O vacancy in PbSb2O6-type CaSb2O6 (P-31m) was studied in r2SCAN with HSE06 band edges, where its trap level E_t − E_v (2+/+) equals 2.33 eV, its trap depth E_c − E_t (2+/+) equals 2.45 eV, its trap level E_t − E_v (+/0) equals 2.51 eV, its trap depth E_c − E_t (+/0) equals 2.27 eV, its trap level E_t − E_v (0/−) equals 4.48 eV and its trap depth E_c − E_t (0/−) equals 0.30 eV. Sr2CuIn3 (Cm) was studied in PBEsol (remark: without LO-TO splitting), where its highest phonon wavenumber at q = 0 (without LO–TO splitting) equals 148 cm⁻¹. Within r2SCAN+U, SrCoAs2O7 (P2_1/c) is found to have a K_0 of 61 GPa. A vacancy on the oxygen sublattice (v_O) in ilmenite-type CuVO3 (R-3) (optimal growth conditions for forming the defect) was studied in r2SCAN with HSE06 band edges (remark: further charges may be stable), where its defect formation energy at the valence band maximum (q = +2) equals 0.16 eV and its defect formation energy at the valence band maximum (q = +1) equals 1.04 eV. SrNdAlGeO6 (R3) was studied in r²SCAN, where its formation enthalpy equals -3.02 eV per atom. mullite-type LaMn2O5 was studied in r2SCAN+U, where its elastic constant C44 equals 82.2 GPa, its elastic constant C55 equals 64.3 GPa and its elastic constant C66 equals 68.0 GPa. Conduction electrons in HoSe2 (P4/nmm) was studied in r2SCAN + spin-orbit coupling (remark: The undoped crystal's own electrons and holes change the coefficient by 10 μV/K or more up to 10²¹ per cm³ at 300 K, up to 10²¹ at 600 K and up to 10²¹ at 900 K, and the second set's often at heavier doping and lower temperature too. Those values, of which some even have their sign reversed, hang on the overlap, and on giving electrons and holes the same relaxation time. r2SCAN can close a real gap), where its thermoelectric power (TEP) at 300 K with doping of 1e+18 per cubic centimetre equals 0 uV/K, its thermoelectric power (TEP) at 300 K with doping of 1e+19 per cubic centimetre equals 0 uV/K, its thermoelectric power (TEP) at 300 K with doping of 1e+20 per cubic centimetre equals 0 uV/K and its thermoelectric power (TEP) at 300 K with doping of 1e+21 per cubic centimetre equals 2 uV/K. SrGeOSe2 (P212121) was studied in r²SCAN, where its average longitudinal optical (LO) phonon energy equals 24 meV. Within r2SCAN+rVV10, C8H7KS2 (P2_1/c) is found to have a DOS effective mass m*_DOS (holes) of 9.1 m_0, a valence band effective density of states N_v at 300 K of 6.8e+20 cm⁻³ and a splitting of the top two valence bands of 0.00 eV. Within r2SCAN+rVV10, RbKBi2S4 (C2) is found to have an energy above the convex hull of 61 meV atom⁻¹, a cohesive energy of 3.28 eV per atom, a ρ of 4.54 g cm⁻³ and a formation energy per atom including spin-orbit coupling of -0.814 eV per atom. Within r²SCAN, Ca3CuAu6Ge4 (Imm2) is found to have a modulus of elasticity in shear of 25.7 GPa, a modulus of elasticity in tension of 70.1 GPa, a ν of 0.37, a ρ of 10.1 g cm⁻³, a bulk modulus B of 85.3 GPa and an elastic anisotropy index Aᵁ of 0.73. Within r²SCAN, LaMoRuP2 (I-4m2) is found to have a lightness (L*) of 74, an a* value of 1, a colour coordinate b* of -1 and a C* value in CIELAB color space of 1. Within MS1, LaW2Si2C (P4/mmm) is found to have an average volume per atom of 16.2 A^3/atom. Rb2Be2Si2O7 (Pnn2) was studied in r²SCAN, where its maximum e_31,f equals 0.04 C m⁻² and its maximum energy harvesting figure of merit equals 0.03 GPa. CaB2O4 (Pbcn) (at 300 K) was studied in r²SCAN, where its c-axis lattice thermal conductivity of a single 100 nm grain equals 1.8 W/m·K. Within PBEsol+DMFT, the Ti3Nb(010) surface (Amm2) (6.3 Å thick film) is found to have a largest local d moment surviving at long times in the paramagnet of 0.406 μB, a largest instantaneous d-shell magnetic moment of 1.883 μB and a quasiparticle mass enhancement factor m*/m_b of 1.286.